Computed values

## trigonal zinc perrhenate (ZnRe$_{2}$O$_{8}$) (space group P$\bar{3}$m1), conduction electrons
HSE06 + SOC results
S (300 K, doping 1e+18 cm⁻³): -755 μV K⁻¹
S (300 K, doping 1e+19 cm⁻³): -557 μV K⁻¹
S (300 K, doping 1e+20 cm⁻³): -359 μV K⁻¹
S (300 K, doping 1e+21 cm⁻³): -164 μV K⁻¹

## tetragonal Bi$_{2}$ZnBa (space group I4/mmm), conduction electrons
r2SCAN + SOC results
remark: The undoped crystal's own electrons and holes change the coefficient by 10 μV/K or more up to 10²⁰ per cm³ at 300 K, up to 10²¹ at 600 K and up to 10²¹ at 900 K, and the second set's often at heavier doping and lower temperature too. Those values, of which some even have their sign reversed, hang on the overlap, and on giving electrons and holes the same relaxation time. r2SCAN can close a real gap. HSE06 gives these bands no gap
S (300 K, doping 1e+18 cm⁻³): 31 μV K⁻¹
S (300 K, doping 1e+19 cm⁻³): 30 μV K⁻¹
S (300 K, doping 1e+20 cm⁻³): 16 μV K⁻¹
S (300 K, doping 1e+21 cm⁻³): -61 μV K⁻¹

## tetragonal silver indium sulfide, conduction electrons
HSE06 + SOC results
S (300 K, doping 1e+18 cm⁻³): -266 μV K⁻¹
S (300 K, doping 1e+19 cm⁻³): -102 μV K⁻¹
S (300 K, doping 1e+20 cm⁻³): -28 μV K⁻¹

## cubic Cd$_{4}$Te$_{3}$Se (space group P$\bar{4}$3m), conduction electrons
HSE06 + SOC results
S (300 K, doping 1e+18 cm⁻³): -206 μV K⁻¹
S (300 K, doping 1e+19 cm⁻³): -68 μV K⁻¹

## triclinic AuCu$_{3}$S$_{2}$ (space group P1), conduction electrons
HSE06 + SOC results
S (300 K, doping 1e+18 cm⁻³): -429 μV K⁻¹
S (300 K, doping 1e+19 cm⁻³): -238 μV K⁻¹
S (300 K, doping 1e+20 cm⁻³): -101 μV K⁻¹
S (300 K, doping 1e+21 cm⁻³): -25 μV K⁻¹

## monoclinic Ge$_{2}$AsS$_{2}$ (space group C2/m), conduction electrons
r2SCAN + SOC results
remark: The undoped crystal's own electrons and holes change the coefficient by 10 μV/K or more up to 10²¹ per cm³ at 300 K, up to 10²¹ at 600 K and up to 10²¹ at 900 K, and the second set's often at heavier doping and lower temperature too. Those values, of which some even have their sign reversed, hang on the overlap, and on giving electrons and holes the same relaxation time. r2SCAN can close a real gap. HSE06 gives these bands no gap
S (300 K, doping 1e+18 cm⁻³): 6 μV K⁻¹
S (300 K, doping 1e+19 cm⁻³): 6 μV K⁻¹
S (300 K, doping 1e+20 cm⁻³): 6 μV K⁻¹
S (300 K, doping 1e+21 cm⁻³): 9 μV K⁻¹

## tetragonal Zn$_{3}$MgS$_{4}$ (space group I$\bar{4}$2m), conduction electrons
r2SCAN + SOC results
S (300 K, doping 1e+18 cm⁻³): -301 μV K⁻¹
S (300 K, doping 1e+19 cm⁻³): -126 μV K⁻¹
S (300 K, doping 1e+20 cm⁻³): -33 μV K⁻¹

## rhombohedral GST124 (GeSb$_{2}$Te$_{4}$) (space group R3m), hole carriers
HSE06 + SOC results
S (300 K, doping 1e+18 cm⁻³): 46 μV K⁻¹
S (300 K, doping 1e+19 cm⁻³): 82 μV K⁻¹
S (300 K, doping 1e+20 cm⁻³): 52 μV K⁻¹
S (300 K, doping 1e+21 cm⁻³): 22 μV K⁻¹